Simulation summary

r²SCAN gives rhombohedral Al3Pd4Ti [R-3m, No. 166] a bare plasma frequency ωpl of 3.48 eV, a r.m.s. Fermi speed of 3.58 ×10⁵ m/s, a ρ0λ product of 16.9 ×10⁻¹⁶ Ω m², a lowest plasma frequency ωp of 3.37 eV, a maximum plasma energy ħω_p of 3.54 eV and a product of bulk resistivity and mean free path (ρ0λ) along the optimal axis of 16.4 ×10⁻¹⁶ Ω m².
r²SCAN gives monoclinic Ag3AuCa2 [Cm, No. 8] a bare plasma frequency ωpl of 4.88 eV, a r.m.s. Fermi speed of 7.86 ×10⁵ m/s, a ρ0λ product of 17.0 ×10⁻¹⁶ Ω m², a lowest plasma frequency ωp of 4.31 eV, a maximum plasma energy ħω_p of 5.49 eV and a product of bulk resistivity and mean free path (ρ0λ) along the optimal axis of 13.4 ×10⁻¹⁶ Ω m².
r²SCAN predicts that tetragonal CuPt12Zn3 [P4/mmm, No. 123] has a bare plasma frequency ωpl of 5.43 eV, a r.m.s. Fermi speed of 4.45 ×10⁵ m/s, a ρ0λ product of 8.34 ×10⁻¹⁶ Ω m², a lowest plasma frequency ωp of 5.22 eV, a maximum plasma energy ħω_p of 5.53 eV and a product of bulk resistivity and mean free path (ρ0λ) along the optimal axis of 7.95 ×10⁻¹⁶ Ω m².
r²SCAN predicts that monoclinic AlPt2Si [P21/m, No. 11] has a bare plasma frequency ωpl of 6.42 eV, a r.m.s. Fermi speed of 9.21 ×10⁵ m/s, a ρ0λ product of 11.7 ×10⁻¹⁶ Ω m², a lowest plasma frequency ωp of 5.37 eV, a maximum plasma energy ħω_p of 7.49 eV and a product of bulk resistivity and mean free path (ρ0λ) along the optimal axis of 8.42 ×10⁻¹⁶ Ω m².
r²SCAN gives hexagonal GaMgY [P-62m, No. 189] a bare plasma frequency ωpl of 1.50 eV, a r.m.s. Fermi speed of 4.41 ×10⁵ m/s, a ρ0λ product of 103 ×10⁻¹⁶ Ω m², a lowest plasma frequency ωp of 1.11 eV, a maximum plasma energy ħω_p of 2.06 eV and a product of bulk resistivity and mean free path (ρ0λ) along the optimal axis of 57.3 ×10⁻¹⁶ Ω m².
r²SCAN predicts that orthorhombic Cu5Ga7Sc [Imm2, No. 44] has a bare plasma frequency ωpl of 4.93 eV, a r.m.s. Fermi speed of 7.28 ×10⁵ m/s, a ρ0λ product of 15.8 ×10⁻¹⁶ Ω m², a lowest plasma frequency ωp of 4.74 eV, a maximum plasma energy ħω_p of 5.12 eV and a product of bulk resistivity and mean free path (ρ0λ) along the optimal axis of 14.7 ×10⁻¹⁶ Ω m².
r²SCAN predicts that tetragonal Nb4Ta3Zn [P4/mmm, No. 123] has a bare plasma frequency ωpl of 5.59 eV, a r.m.s. Fermi speed of 4.28 ×10⁵ m/s, a ρ0λ product of 7.28 ×10⁻¹⁶ Ω m², a lowest plasma frequency ωp of 3.80 eV, a maximum plasma energy ħω_p of 6.30 eV and a product of bulk resistivity and mean free path (ρ0λ) along the optimal axis of 5.77 ×10⁻¹⁶ Ω m².
r²SCAN gives GdOs2CP [Cmcm] a bare plasma frequency ωpl of 3.16 eV, a r.m.s. Fermi speed of 4.19 ×10⁵ m/s, a ρ0λ product of 21.9 ×10⁻¹⁶ Ω m², a lowest plasma frequency ωp of 2.15 eV, a maximum plasma energy ħω_p of 4.05 eV and a product of bulk resistivity and mean free path (ρ0λ) along the optimal axis of 13.9 ×10⁻¹⁶ Ω m².
r²SCAN predicts that trigonal InNb6S8 [P-3, No. 147] has a bare plasma frequency ωpl of 2.60 eV, a r.m.s. Fermi speed of 5.04 ×10⁵ m/s, a ρ0λ product of 38.7 ×10⁻¹⁶ Ω m², a lowest plasma frequency ωp of 0.56 eV, a maximum plasma energy ħω_p of 4.43 eV and a product of bulk resistivity and mean free path (ρ0λ) along the optimal axis of 13.4 ×10⁻¹⁶ Ω m².